Computed values

| formula | symmetry | system | method | lattice thermal conductivity [W/(m K)] | isotopically pure lattice thermal conductivity [W/(m K)] | lattice thermal conductivity in 100 nm grains [W/(m K)] | lattice thermal diffusivity [mm²/s] | isochoric heat capacity [MJ/(m³ K)] | heat capacity weighted anharmonic linewidth percent of frequency |
|---|---|---|---|---|---|---|---|---|---|
| O7V3 | Pmmn | at 600 kelvin | r²SCAN+U+rVV10 | 3.9 | 3.9 | 3.3 | 1.3 | 3.08 | 3.9 |